First-principles data

Crystal	Symmetry	Case	Theory	Remark	Result
cesium thallium titanium fluoride (CsTlTiF$_{6}$)	P312	-	r2SCAN meta-GGA	-	calculated minimum direct energy gap 4.29 eV; calculated E$_{g}$ (with SOC) 4.23 eV
MoSi2-type PdTi$_{2}$	I4/mmm	under uniaxial strain of -2.25% in the [100] direction, other dimensions fixed	EAM (force field)	-	min. optical phonon freq. at Γ (imag. as negative) 188.0 cm⁻¹
MgPNS$_{2}$	I4$_{1}$/a	-	r²SCAN+rVV10	-	theoretical density 2.33 g/cm^3; energy relative to the most stable decomposition products 71 meV/atom; cohesive energy per atom 4.17 eV atom⁻¹
film of CaAu$_{5}$ on ZnO (0001)	-	-	r2SCAN meta-GGA	-	interfacial energy γ -0.26 J m-2
gallium zirconium nitride (GaZr$_{4}$N$_{3}$)	P6$_{3}$/mmc	-	r2SCAN meta-GGA	-	upper limit of the phonon spectrum 544 cm⁻¹; average phonon frequency ⟨ω⟩ 297 cm⁻¹; T$_{D}$ derived from the average phonon frequency 570 K; maximum phonon gap width Δω$_{max}$ 166 cm⁻¹; zero-point energy 55.2 meV/atom; specific heat c$_{v}$ at 298 K 0.345 J/g·K
cobalt(IV) oxide (CoO$_{2}$)	C2/m	-	r²SCAN+U	-	Drude plasma frequency 1.16 eV; r.m.s. Fermi speed 1.81 ×10⁵ m/s; figure of merit ρ$_{0λ}$ 69.1 ×10⁻¹⁶ Ω m²; lowest plasma frequency ω$_{p}$ 0.09 eV; maximum plasma energy ħω_p 1.80 eV; figure of merit ρλ along the optimal transport axis 29.1 ×10⁻¹⁶ Ω m²
FeNiB metallic glass (atomic ratio Fe:Ni:B = 71:16:13)	-	-	r2SCAN meta-GGA	a learned potential made the glass; this method failed its lab check	phonon contribution to the thermal conductivity at room temperature 0.96 W/mK
SnSb$_{2}$O$_{6}$	C2/c	-	HSE06 hybrid DFT	-	ΔE$_{f}$ -1.3 eV atom⁻¹
zinc beryllium selenide (Zn$_{3}$BeSe$_{4}$)	I-42m	native zinc interstitial (Zn$_\text{i}$)	r²SCAN with HSE06 band edges	-	double donor level (2+/+) above E$_{v}$ 2.00 eV; double donor level (2+/+) below E$_{c}$ 0.97 eV; donor level (+/0) above E$_{v}$ 2.07 eV; donor level (+/0) below E$_{c}$ 0.91 eV
AgTeSe2	P4/mmm	-	r²SCAN+rVV10	-	Re(ε) at 633 nm -22; imaginary part of the dielectric constant at a wavelength of 633 nm 7.4
CsSiH$_{3}$	P2$_{1}$/m	-	PET-OMAD-S (machine-learned potential)	-	min. optical phonon freq. at Γ (imag. as negative) 34.35 cm⁻¹
La4AgN	Pmmn	-	r2SCAN meta-GGA	elastically unstable	theoretical density 6.00 g/cm^3
ordered Sr$_{0.25}$Ca$_{0.75}$Se	Cmmm	at T = 300 K	r²SCAN+rVV10	-	a-axis κ$_{ph}$ within one 100 nm crystallite 5.8 W/mK; lattice thermal conductivity along the b axis within a single 100 nm grain 5.1 W/mK; κ$_{L}$ ∥ c (within one 100 nm grain) 6.2 W/mK
sodium actinium neptunium telluride (Na$_{3}$Ac$_{2}$NpTe$_{6}$)	C2/m	-	r²SCAN+rVV10	-	CBM effective mass 0.48 mₑ
K$_{3}$H$_{2}$F	Immm	under an applied pressure of 1.5 GPa	DFT (PBEsol)	-	min. optical phonon freq. at Γ (imag. as negative) 103.7 cm⁻¹
strontium silver gallium fluoride (SrAgGaF$_{6}$)	P-31c	-	r2SCAN meta-GGA	-	volume per atom 15 Å³/atom
plumbic oxide (PbO$_{2}$)	Pnma	at T = 300 K	r2SCAN meta-GGA	-	phonon frequency below which 50% of the heat is carried for a grain size of 100 nm 71 cm⁻¹; phonon frequency below which 90% of the heat is carried for a grain size of 100 nm 331 cm⁻¹
ordered Mg$_{0.5}$Zn$_{0.5}$Se	Cm	neutral antisite magnesium on the zinc sublattice (Mg$_\text{Zn}$) (site 3 of 3), 24-atom supercell	r2SCAN meta-GGA	-	calculated maximum gap around the Fermi energy 2.572 eV; calculated highest occupied to lowest unoccupied eigenvalue gap 2.572 eV
calcium lanthanum thorium nitride (CaLa$_{2}$ThN$_{4}$)	I4/mmm	-	r2SCAN meta-GGA	-	distance between the nearest thorium and nitrogen atoms 2.41 Å; distance between the nearest calcium and nitrogen atoms 2.58 Å; distance between the nearest lanthanum and nitrogen atoms 2.59 Å
1L phosphorene/Hf (10-10) interface	-	-	r²SCAN+rVV10	the sheet didn't stay whole	unrelaxed work of separation W$_{sep}$ 4.86 J m-2; vertical separation d$_{z}$ at the interface 1.77 Å; contact work function 3.80 eV; change in E$_{vac}$ after adding the 2D layer 1.15 eV
PdSn$_{2}$ intermetallic	Fm-3m	-	DFT (PBEsol)	-	min. optical phonon freq. at Γ (imag. as negative) 130.4 cm⁻¹
interface of In$_{0.25}$Ga$_{0.75}$As$_{0.8125}$Sb$_{0.1875}$ with GaAsSb (Sb content 56.25%), (001) orientation, at the in-plane lattice constant of InP	-	-	HSE06 with spin–orbit coupling	-	conduction-band offset (GaAs$_{0.4375}$Sb$_{0.5625}$ minus In$_{0.25}$Ga$_{0.75}$As$_{0.8125}$Sb$_{0.1875}$) 0.378 eV; valence-band offset (In$_{0.25}$Ga$_{0.75}$As$_{0.8125}$Sb$_{0.1875}$ minus GaAs$_{0.4375}$Sb$_{0.5625}$) -0.244 eV; calculated E$_{g}$(In$_{0.25}$Ga$_{0.75}$As$_{0.8125}$Sb$_{0.1875}$) 0.558 eV; calculated E$_{g}$(GaAs$_{0.4375}$Sb$_{0.5625}$) 0.693 eV
SrAuIn4	Cmcm	-	r2SCAN meta-GGA	-	unscreened Drude ħω_p 4.72 eV; lowest unscreened intraband plasma energy over electric-field directions 4.36 eV; lowest-energy plasmon 11.20 eV; plasmonic quality factor −ε$_{1}$/ε$_{2}$ at 633 nm 0.73; absorptance averaged over the solar spectrum in the opaque limit 28 %; visible light transmittance of a 10 nm film 20 %
ordered Hf$_{0.5}$Ti$_{0.5}$NbCN	P4/mmm	-	DFT (PBEsol)	-	ΔE$_{f}$ -1.2 eV atom⁻¹